DFT results

Crystal	Symmetry	Case	Method	Remark	Result	lab value
ZrZn2Si	P4/mmm	-	HSE	-	electronic DOS in a window of about ±0.2 eV centered on the Fermi energy 0.242 states/eV per atom; mean magnitude of the group velocity on the Fermi surface 8.445 10⁵ m/s; isotropic shear modulus μ (Hill approximation) 75.07 GPa; modulus of elasticity (Hill average) 184.9 GPa; stiffness matrix element C11 224.0 GPa; stiffness matrix element C12 78.53 GPa	-
C11b TaNi2	-	(103) surface plane, nonmagnetic calculation	r²SCAN	-	workfunction 4.66 eV	-
Al2O3	P6_1	(11-20) surface plane	r²SCAN	-	specific surface energy 1.59 J/m2	Al2O3 (phase not stated): mean surface energy = 0.905 J/m² (face)
film of NbPd3 on Si(001)	-	-	r²SCAN	-	interfacial energy γ -0.02 J/m2	-
TaRu2Cu	Fm-3m	-	PET-OMAD-S (machine-learned potential)	-	E_f -0.09 eV per atom	-
Cs2Pb(NO3)2Cl2	I41/amd	-	r2SCAN shifted to the HSE06 gap	-	long-wavelength index of refraction 1.78; clamped-ion dielectric permittivity ε(∞) 3.17; index of refraction n for 589 nm light 1.83; zero-frequency electronic birefringence Δn(0) 0.020; 589 nm birefringence 0.037; V-number 23	-
La6C2NF3	C2/m	-	r²SCAN	-	La 5d orbital occupancy per atom 1.8; DOS-weighted average of E − E_F over occupied La 5d states -2.31 eV; La 4f orbital occupancy per atom 0.2; DOS-weighted average of E − E_F over occupied La 4f states -2.37 eV; C 2p orbital occupancy per atom 3.0; DOS-weighted average of E − E_F over occupied C 2p states -1.88 eV	-
MnCrOF2	P2_1	-	r2SCAN+U	-	E_f -2.48 eV per atom	-
CoNiIr2	C2/m	-	r²SCAN	-	magnitude of C_Q(Ni) 5.83 MHz; highest ν_NQR(Ni) 3.06 MHz	-
GeTeH2	Cm	-	r2SCAN+rVV10	-	mean atomic volume 24.5 Å³/atom	-
Na3Pa2ZrTe6	C2/m	-	r2SCAN+rVV10	-	Pa 6d PDOS at E_F (states/eV/Pa atom) 0.43; Pa 5f PDOS at E_F (states/eV/Pa atom) 2.05; Zr 4d PDOS at E_F (states/eV/Zr atom) 0.79; Te 5s PDOS at E_F (states/eV/Te atom) 0.003; Te 5p PDOS at E_F (states/eV/Te atom) 0.040	-
Ge40In14Se46 glass	-	-	r2SCAN with HSE06's shift	a learned potential made the glass	real part of the refractive index at 1550 nm 3.877	-